Calculated properties

r²SCAN+D3(BJ) predicts that RbCd2BO3Br2 (R32) has a volume of the conventional unit cell (hexagonal axes) of 726.7 Å³ and a number of formula units Z of 3.
PBEsol predicts that Lu2Ni2Ga (Immm) has a volume of the conventional unit cell of 168.8 Å³ and a number of formula units Z of 2.
r2SCAN gives orthorhombic beryllium silicon nitride (Pna2_1) a volume of the conventional unit cell of 133.6 Å³ and a number of atoms in the cell of 16.
r²SCAN+rVV10 gives H3OBr (R3m) (remark: doubtful: it relaxed to a cell whose proportions differ from the given one's by over 8%) a volume of the conventional unit cell (hexagonal axes, Z = 3) of 185.7 Å³.
HSE06 gives α-BFO a volume of the conventional unit cell (hexagonal axes, 30 atoms) of 376.8 Å³.
GFN1-xTB (tight binding) gives wurtzite gallium(III) arsenide (P6_3mc) a volume of the conventional unit cell of 96.34 Å³ and a number of formula units Z of 2.
r2SCAN gives Cs3RhH6 (Fm-3m) a volume of the conventional unit cell of 756.4 Å³ and a number of atoms in the cell of 40.
r²SCAN+rVV10 gives Nb3B2 (P-3m1) a volume of the conventional unit cell (5 atoms) of 69.10 Å³ and a volume per atom of 13.82 Å³.
r²SCAN+D3(BJ) predicts that CH3F2NOS (P-1) has a volume of the conventional unit cell of 199.5 Å³, a number of atoms in the cell of 18 and a volume per atom of 11.08 Å³.
PBEsol gives AgAl (P2/m) a volume of the conventional unit cell (Z = 3) of 97.10 Å³.
r2SCAN gives ordered Sn0.5Ge0.25Si0.25 (P2_1/m) a volume of the conventional unit cell of 223.1 Å³, a number of atoms in the cell of 8 and a volume per atom of 27.88 Å³.
r2SCAN gives CaCo2GeO6 (C2/m) a volume of the conventional unit cell of 226.8 Å³ and a number of formula units Z of 2.
r2SCAN gives vanadium disilicide (VSi2) (Fddd) a volume of the conventional unit cell (Z = 16) of 683.3 Å³.
r2SCAN predicts that Ca2NbN3 (C2/c) has a volume of the conventional unit cell of 328.3 Å³ and a number of formula units Z of 4.
r2SCAN predicts that V4Si (C2/c) has a volume of the conventional unit cell of 1030 Å³ and a number of formula units Z of 16.
PET-OMat-S (machine-learned potential) predicts that HfCr2N (Immm) has a volume of the conventional unit cell (Z = 4) of 212.0 Å³.
PBEsol predicts that K2TaRuO6 (Fm-3m) (remark: not the ground state; doubtful) has a volume of the conventional unit cell (40 atoms) of 483.0 Å³.
SevenNet-0+D3(BJ) (machine-learned potential) gives C26H16Se2 (P2/c) (remark: doubtful: it relaxed to a cell whose proportions differ from the given one's by over 8%) a volume of the conventional unit cell (Z = 2) of 924.0 Å³ and a volume per atom of 10.50 Å³.
r2SCAN gives Cs2SbI6 (Fm-3m) a volume of the conventional unit cell (36 atoms) of 1649 Å³ and a volume per atom of 45.80 Å³.
PET-OMAD-S (machine-learned potential) predicts that BiSc3N4 (C2/m) has a volume of the conventional unit cell (Z = 2) of 199.5 Å³.
MACE-MPA-0 (machine-learned potential) gives PtCu2 (I4/mmm) (remark: doubtful: it relaxed to a cell whose proportions differ from the given one's by over 8%) a volume of the conventional unit cell (Z = 2) of 80.28 Å³.
PBE predicts that BaFe6Ni3As5 (P63/mmc) has a volume of the conventional unit cell (30 atoms) of 456.6 Å³.
PBEsol gives SrAuSeF (P4/nmm) a volume of the conventional unit cell (Z = 2) of 154.2 Å³ and a volume per atom of 19.27 Å³.
PBEsol gives Zr4NbCN4 (R3m) a volume of the conventional unit cell (hexagonal axes) of 351.3 Å³, a number of atoms in the cell of 30 and a volume per atom of 11.71 Å³.